| compound | space group | case | method | remark | result |
|---|---|---|---|---|---|
| Th₃P₄(100) surface | I-43d, no. 220 | - | DFT (r2SCAN) | may be polar | surface energy per unit area 1.29 J m-2 |
| V₅W₄Pd | P4/mmm, no. 123 | - | DFT (r2SCAN) | - | L* value 80; colour parameter a* 3; CIELAB b* (+ yellow, − blue) 3; chroma (C*ab) 4 |
| AgSnCl₃ | R-3, no. 148 | - | PET-MAD-S 1.6 (machine-learned potential) | - | ΔHf -0.92 eV/atom |
| CaRhAl₅ | P4/mmm, no. 123 | - | DFT-PBEsol | - | electronic DOS in a window of about ±0.4 eV centered on the Fermi energy 0.352 states/eV per atom |
| NbWMn₄ | F-43m, no. 216 | - | DFT (r2SCAN) | - | shortest Mn–Mn bond length 2.46 angstrom; shortest Nb–Mn bond length 2.89 angstrom; shortest W–Mn bond length 2.89 angstrom |
| Nb2VRu3 | P4/mmm | - | DFT (r2SCAN) | - | L* value 83; colour parameter a* 1; CIELAB b* (+ yellow, − blue) -2; chroma (C*ab) 2 |
| Sr₃AlO | Pm-3m, no. 221 | keeping the Sr₃InO lattice | hybrid DFT (HSE06) | without LO-TO splitting | top zone-centre optical mode 221 1/cm |
| MgIn₆WO₁₂ | P-1, no. 2 | - | r²SCAN+U | - | stiffness matrix element C44 67.6 GPa; stiffness matrix element C55 68.5 GPa; stiffness matrix element C66 69.5 GPa; stiffness matrix element C14 -8.9 GPa; stiffness matrix element C15 -3.6 GPa; stiffness matrix element C16 -27.7 GPa |
| Ba3AsP | P21/c | - | r²SCAN+rVV10 | - | energy above the convex hull 45 meV per atom; energy of cohesion 3.92 eV/atom; density 4.63 g/cc |
| Ba₄SrCa₃ | P4/mmm, no. 123 | neutral Sr interstitial, 32 atoms/cell | DFT-PBEsol | - | electronic DOS in a window of about ±0.4 eV centered on the Fermi energy 1.482 states/eV per atom |
| Ba₃Cu₂Zn₂P₄ | P-3m1, no. 164 | - | DFT (r2SCAN) | - | average volume per atom 22.8 Å^3/atom |
| Nb6PbTe | P4/nmm | - | DFT (r2SCAN) | - | logarithmic average phonon frequency ω_log in r2SCAN 13.7 meV; clean-limit London penetration depth (r2SCAN) 102 nm; clean-limit coherence length (r2SCAN) 57 nm; relative spread of the superconducting gap Δk across the Fermi surface in r2SCAN 77 %; electron–phonon coupling constant times mean square phonon energy in r2SCAN 200 meV² |